DFT results

Q: What does MEAM (force field) give for Pt2Al3 in P-3m1?
A: The cell volume V (Z = 1) is 81.16 Å³.

Q: What does EAM (force field) give for Al3CuNi2 in P-3m1?
A: The cell volume V (6 atoms) is 81.10 Å³.

Q: What does GFN1-xTB (tight binding) give for Al3Ga3P5Sb in P3m1?
A: The cell volume V (12 atoms) is 271.5 Å³ and the volume per atom is 22.63 Å³.

Q: What does HSE06+D3 give for hexagonal close-packed osmium?
A: The cell volume V is 26.94 Å³ and the number of atoms in the cell is 2.

Q: What does r2SCAN meta-GGA give for CdHgZn2Te4 in P3m1?
A: The cell volume V is 255.3 Å³ and the number of atoms in the cell is 8.

Q: What does vdW-DF2 give for IrLiRb2I6 in P-3m1?
A: The cell volume V is 411.4 Å³ and the number of atoms in the cell is 10.

Q: What does vdW-DF-cx give for WHf2Zr in P4/mmm?
A: The cell volume V is 80.45 Å³ and the number of atoms in the cell is 4.

Task: estimate the r2SCAN meta-GGA result for In5Si2 in Cmcm.
Answer: cell volume V 3465 Å³, number of atoms in the cell 140 and volume per atom 24.75 Å³

Q: What does r2SCAN+rVV10 give for Hg4Te3S in P-4m2?
A: The cell volume V is 258.3 Å³, the number of formula units Z is 1 and the volume per atom is 32.29 Å³.

Q: What does PET-OMat-S (machine-learned potential) give for Co2CaO4 in Cmcm?
A: The cell volume V (Z = 4) is 298.3 Å³.

Task: estimate the DFT (PBEsol) result for AgTiHf2 in P4/mmm.
Answer: cell volume V (Z = 1) 75.78 Å³

Task: estimate the r2SCAN meta-GGA result for sodium iodate in P6_3.
Answer: cell volume V (Z = 2) 166.1 Å³

Task: estimate the DFT (PBE) result for Pb3Cd2Se2Te3 in Cm.
Answer: cell volume V (Z = 2) 777.6 Å³

Q: What does HSE12s give for CuAg4 in Fmmm?
A: The cell volume V (Z = 4) is 335.6 Å³.

Task: estimate the r2SCAN+rVV10 result for IrTeCl in P42/mmc.
Answer: cell volume V 306.1 Å³, number of atoms in the cell 12 and volume per atom 25.51 Å³

Task: estimate the rigid-ion Morse (force field) result for magnesium metagermanate ilmenite.
Answer: cell volume V (hexagonal axes) 297.7 Å³ and number of atoms in the cell 30